Simulation summary

B1 cadmium(II) sulfide by r2SCAN -> unit cell volume 162.2 Å³, number of formula units Z 4
ordered Sn0.5Si0.5O2 in P2_1, monoclinic by PBEsol -> unit cell volume 215.4 Å³, number of atoms in the cell 12
Ag2ZnP2O7 in P42/mnm by r2SCAN -> unit cell volume (48 atoms) 628.3 Å³
Hg2SSe in R3m by PET-OMAD-S (machine-learned potential) -> unit cell volume (hexagonal axes) 324.4 Å³, number of atoms in the cell 12, volume per atom 27.03 Å³